First-principles data

- Al3 Pt2 Rh1 (#123): PBEsol+DMFT electronic specific heat coefficient 5.940 mJ/(mol K²)
- Ag7 Au3 Ga1 (#156): r²SCAN hull distance 94 meV atom⁻¹, E_coh 3.01 eV per atom, density of states at the Fermi level 0.33 per eV per atom, unenhanced Sommerfeld coefficient γ 8.6 mJ/(mol K²), density ρ 11.78 g/cc, spin-orbit-corrected formation energy per atom 0.010 eV per atom
- Ge1 S2 (#72): r2SCAN+rVV10, harmonic, at constant volume isochoric heat capacity at 298 K from r2SCAN harmonic lattice dynamics 65.4 J/(mol K) [expt.: Ge1 S2 (phase not stated): heat capacity = 15.702 cal/(mol K) (298 K)]
- Ga2 Mn1 (#123): r2SCAN, harmonic, at constant volume isochoric heat capacity at 298 K from r2SCAN harmonic lattice dynamics 71.1 J/(mol K)
- Pt4 Rh3 Zn2 (#12): r²SCAN hull distance 50 meV atom⁻¹, E_coh 4.92 eV per atom, density of states at the Fermi level 0.99 per eV per atom, unenhanced Sommerfeld coefficient γ 21.06 mJ/(mol K²), density ρ 15.69 g/cc, spin-orbit-corrected formation energy per atom -0.249 eV per atom
- C2 Mo1 W1 (#25): PBEsol+DMFT electronic specific heat coefficient 1.720 mJ/(mol K²)
- Bi2 Fe1 O6 Zn1 (#146): r2SCAN+U CV at 50 K 44 J/(mol K), CV at 100 K 102 J/(mol K), CV at 200 K 178 J/(mol K), CV at 298 K 210 J/(mol K), CV at 600 K 238 J/(mol K), CV at 1000 K 245 J/(mol K)
- Cd2 O3 Sr1 (#164): PET-OMAD-S (machine-learned potential) lowest ω_opt(Γ) (< 0 if imaginary) 79.09 cm^-1, mean linear expansion coefficient α at 300 K 15.63 ppm/K, linear thermal expansion coefficient perpendicular to the c axis at 300 K 12.98 ppm/K, linear thermal expansion coefficient parallel to the c axis at 300 K 20.94 ppm/K, Grüneisen coefficient at a temperature of 300 K 2.052, constant-pressure heat capacity (Cp) at 300 K 138.12 J/(mol K)
- Ag4 Ca1 La1 Mg2 (#166): r²SCAN hull distance 48 meV atom⁻¹, E_coh 2.84 eV per atom, density of states at the Fermi level 0.53 per eV per atom, unenhanced Sommerfeld coefficient γ 10.00 mJ/(mol K²), density ρ 6.02 g/cc
- Ti3GaO (Cmcm), (110) surface, 5.9 Å film: PBEsol+DMFT electronic specific heat coefficient 17.840 mJ/(mol K²)
- rock-salt ScS: PET-OMAD-S (machine-learned potential) mean linear expansion coefficient α at 300 K 10.50 ppm/K, Grüneisen coefficient at a temperature of 300 K 1.529, constant-pressure heat capacity (Cp) at 300 K 45.00 J/(mol K), third-law entropy at 298.15 K 49.54 J/(mol K)
- zircon GdVO4: r²SCAN CV at 50 K 19.2 J/(mol K), CV at 100 K 52.8 J/(mol K), CV at 200 K 91.8 J/(mol K), CV at 298 K 111.6 J/(mol K), CV at 600 K 136.2 J/(mol K), CV at 1000 K 144.6 J/(mol K) [expt.: GdVO4 (zircon type, I41/amd): heat capacity = 136.27 J/(mol K) (single crystal, 330 K, Nd-doped)]
- Mg14ZrV (Amm2): r²SCAN hull distance 59 meV atom⁻¹, E_coh 2.09 eV per atom, density of states at the Fermi level 0.42 per eV per atom, unenhanced Sommerfeld coefficient γ 16.0 mJ/(mol K²), density ρ 2.27 g/cc
- Ag1 Au1 Ba1 Se4 Sn1 (#5): r2SCAN+rVV10 entropy of lattice vibrations at 50 K 81.6 J/(mol K), entropy of lattice vibrations at 100 K 171.2 J/(mol K), entropy of lattice vibrations at 200 K 291.2 J/(mol K), entropy of lattice vibrations at 298 K 367.2 J/(mol K), entropy of lattice vibrations at 600 K 504.0 J/(mol K), entropy of lattice vibrations at 1000 K 605.6 J/(mol K)
- Al1 Bi1 Se1 (#11): r2SCAN+rVV10 CV at 50 K 29.7 J/(mol K), CV at 100 K 48.6 J/(mol K), CV at 200 K 64.5 J/(mol K), CV at 298 K 69.6 J/(mol K), CV at 600 K 73.5 J/(mol K), CV at 1000 K 74.4 J/(mol K)
- Cu2 Hg1 S1 Se3 Sn1 (#8): r²SCAN CV at 50 K 81.6 J/(mol K), CV at 100 K 140.8 J/(mol K), CV at 200 K 180.0 J/(mol K), CV at 298 K 190.4 J/(mol K), CV at 600 K 196.8 J/(mol K), CV at 1000 K 198.4 J/(mol K)
- Bi3 In7 (#65): r2SCAN+rVV10 hull distance 64 meV atom⁻¹, E_coh 2.58 eV per atom, density of states at the Fermi level 0.46 per eV per atom, unenhanced Sommerfeld coefficient γ 10.9 mJ/(mol K²), density ρ 8.42 g/cc, spin-orbit-corrected formation energy per atom 0.038 eV per atom
- Na3TlO2 (Pnma): r²SCAN CV at 50 K 33.6 J/(mol K), CV at 100 K 77.4 J/(mol K), CV at 200 K 120.6 J/(mol K), CV at 298 K 135.0 J/(mol K), CV at 600 K 145.8 J/(mol K), CV at 1000 K 148.2 J/(mol K)
- Cu7In3 with Pt on 8 of 28 Cu sites: r²SCAN (remark: it fails the test of stability) relative formation volume -8.74 %, formation energy -0.237 eV/atom, E_hull (compound itself excluded from the hull) 0.068 eV/atom
- Ti8C3P2N3 (P-3m1): r²SCAN hull distance 65 meV atom⁻¹, E_coh 6.48 eV per atom, density of states at the Fermi level 0.29 per eV per atom, unenhanced Sommerfeld coefficient γ 11.0 mJ/(mol K²), density ρ 4.92 g/cc
- Ba6 N1 Pt2 (#14): r²SCAN hull distance 73 meV atom⁻¹, E_coh 3.76 eV per atom, density of states at the Fermi level 0.73 per eV per atom, unenhanced Sommerfeld coefficient γ 15.48 mJ/(mol K²), density ρ 6.19 g/cc, spin-orbit-corrected formation energy per atom -0.579 eV per atom
- Al2 Sn1 Ti5 (#139): r²SCAN hull distance 12 meV atom⁻¹, E_coh 4.61 eV per atom, density of states at the Fermi level 0.71 per eV per atom, unenhanced Sommerfeld coefficient γ 13.28 mJ/(mol K²), density ρ 5.03 g/cc, spin-orbit-corrected formation energy per atom -0.382 eV per atom
- Ag1 Al1 Co2 (#69): PBEsol+DMFT electronic specific heat coefficient 71.00 mJ/(mol K²)
- As2 Ge1 La6 Se3 (#12): r2SCAN+rVV10 hull distance 6 meV atom⁻¹, E_coh 5.62 eV per atom, density of states at the Fermi level 0.33 per eV per atom, unenhanced Sommerfeld coefficient γ 9.4 mJ/(mol K²), density ρ 6.15 g/cc
- Al4 Fe5 Sn1 (#123), on the lattice of Fe5GaAl4: PBEsol+DMFT electronic specific heat coefficient 46.88 mJ/(mol K²)
- Bi3 Te4 (#65): r2SCAN+rVV10 hull distance 75 meV atom⁻¹, E_coh 2.70 eV per atom, density of states at the Fermi level 0.41 per eV per atom, unenhanced Sommerfeld coefficient γ 6.72 mJ/(mol K²), density ρ 7.56 g/cc, spin-orbit-corrected formation energy per atom -0.141 eV per atom
- F1 O2 Sb1 (#9): r²SCAN entropy of lattice vibrations at 100 K 16.8 J/(mol K), entropy of lattice vibrations at 200 K 49.2 J/(mol K), entropy of lattice vibrations at 298 K 76.4 J/(mol K), entropy of lattice vibrations at 600 K 135.6 J/(mol K), entropy of lattice vibrations at 1000 K 184.0 J/(mol K)
- Y2Ti4O11 (C2/c): r²SCAN CV at 50 K 37 J/(mol K), CV at 100 K 117 J/(mol K), CV at 200 K 245 J/(mol K), CV at 298 K 316 J/(mol K), CV at 600 K 389 J/(mol K), CV at 1000 K 411 J/(mol K)
- Ge1 Pd1 Sc1 (#189): r²SCAN entropy of lattice vibrations at 50 K 10.2 J/(mol K), entropy of lattice vibrations at 100 K 34.2 J/(mol K), entropy of lattice vibrations at 200 K 74.7 J/(mol K), entropy of lattice vibrations at 298 K 102.0 J/(mol K), entropy of lattice vibrations at 600 K 153.0 J/(mol K), entropy of lattice vibrations at 1000 K 190.8 J/(mol K)
- Al4 Cu3 Nd1 O12 (#204): r2SCAN+U, harmonic, at constant volume r2SCAN+U harmonic constant-volume heat capacity at 298 K 346 J/(mol K)
- Cu1 Eu1 F1 Se1 (#129): r²SCAN entropy of lattice vibrations at 50 K 23.2 J/(mol K), entropy of lattice vibrations at 100 K 61.2 J/(mol K), entropy of lattice vibrations at 200 K 117.2 J/(mol K), entropy of lattice vibrations at 298 K 154.4 J/(mol K), entropy of lattice vibrations at 600 K 222.0 J/(mol K), entropy of lattice vibrations at 1000 K 272.8 J/(mol K)
- Al1 Ni5 Se2 (#139): r2SCAN+rVV10 hull distance 0.0 meV atom⁻¹, E_coh 4.64 eV per atom, density of states at the Fermi level 0.36 per eV per atom, unenhanced Sommerfeld coefficient γ 6.80 mJ/(mol K²), density ρ 6.90 g/cc